DFT results

L12 NiPt₃ (Pm3̄m)
functional: PBEsol+DMFT
electronic specific-heat coefficient γ: 27.588 mJ/(mol K²)

Co₃B₂ (P4/mbm), at 6 GPa
functional: PBEsol+DMFT
electronic specific-heat coefficient γ: 20.620 mJ/(mol K²)

Y₄CoCuS₂ (Amm2), -3% biaxial strain in the (001) plane
functional: PBEsol+DMFT
electronic specific-heat coefficient γ: 15.576 mJ/(mol K²)

CoPd₂PtTe₆ (R3̄), at 1.5 GPa
functional: PBEsol+DMFT
electronic specific-heat coefficient γ: 11.86 mJ/(mol K²)

CrP₂ (C2/m), (100) slab, 7.1 Å film
functional: PBEsol+DMFT
electronic specific-heat coefficient γ: 5.739 mJ/(mol K²)

RuRh₂Co (P4/mmm), (110) slab, 3.7 Å film
functional: PBEsol+DMFT
electronic specific-heat coefficient γ: 122.04 mJ/(mol K²)

Fe₄CoSb₄ (I4/m)
functional: PBEsol+DMFT
electronic specific-heat coefficient γ: 131.22 mJ/(mol K²)

Ta2Nb2V2AsP5 (Cm)
functional: PBEsol+DMFT
electronic specific-heat coefficient γ: 3.26 mJ/(mol K²)